DFT (r2SCAN) predicts that YCu6O8Br (space group Fm-3m) has a root-mean-square displacement of Y along one axis at 298 K of 0.066 angstrom, a root-mean-square displacement of Cu along one axis at 298 K of 0.072 angstrom, a root-mean-square displacement of Br along one axis at 298 K of 0.143 angstrom and a root-mean-square displacement of O along one axis at 298 K of 0.075 angstrom.

r2SCAN+rVV10 predicts that a-Ge–As–Se (20 at.% Ge, 45 at.% As and 35 at.% Se) (remark: a learned potential made the glass) has a specific mass of 4.62 g/cm3.

DFT (r2SCAN) predicts that HfNb2Ru3 (space group P4/mmm, No. 123) has a volumetric mass density of 11.46 g/cm3, a mean nearest-neighbor separation of 2.747 angstrom, a cell parameter a of 3.205 angstrom, a c-axis lattice parameter of 9.415 angstrom and an average distance from the Hf site to its 8 nearest neighbors of 2.780 angstrom.

DFT (r2SCAN) gives ordered Mg0.25Hg0.75As4 (space group P21, No. 4) a phonon mean free path at 50% cumulative lattice thermal conductivity at room temperature (BTE, r2SCAN) of 15.6 nm, a directionally averaged lattice thermal conductivity κ_l at room temperature for a monoisotopic composition (Peierls–Boltzmann equation, r2SCAN) of 0.48 W m⁻¹ K⁻¹ and a 4-phonon to total scattering rate ratio for heat-carrying modes (phonon BTE, r2SCAN, 300 K) of 21.5 %.